compound  space group  theory  cell volume [Å³]  number of formula units Z
monoclinic C4 Si1 Ta2 Ti1  P2/m, #10  PET-MAD-S 1.6 (machine-learned potential)  83.20  1